We ran DFT (PBEsol) on CaO6Sc2Sn in R3, #146 and found that its conventional cell volume (hexagonal axes, Z = 3) is 369.6 Å³. We ran r²SCAN+D3(BJ) on AsNbS4 in Cm and found that its conventional cell volume (Z = 2) is 250.9 Å³. We ran r2SCAN meta-GGA on Cu4STe5Zr2 in Cm, #8 and found that its conventional cell volume is 588.4 Å³ and its number of formula units Z is 2. We ran r²SCAN+rVV10 on K6FeSb5S12 in C2 and found that its conventional cell volume is 1370 Å³ and its number of atoms in the cell is 48.